First-principles data

r2SCAN meta-GGA run on rhombohedral Be2Sc2C2S in R-3m, rhombohedral finished: cell volume V (hexagonal axes, 21 atoms) = 242.3 Å³
rSCAN run on silicon finished: conventional cell volume = 161.1 Å³, number of atoms in the cell = 8, volume per atom = 20.14 Å³